At the PBEsol+DMFT level, Pt7Co (I4/mmm) shows a maximum PM-phase persistent d-shell moment of 1.789 μB, a maximum equal-time d-shell moment of 2.003 μB and a m*/m_band of 2.425.
At the PBEsol+DMFT level, VHf2S2Se4 (P-3m1) shows a maximum PM-phase persistent d-shell moment of 0.991 μB, a maximum equal-time d-shell moment of 1.993 μB and a m*/m_band of 1.954.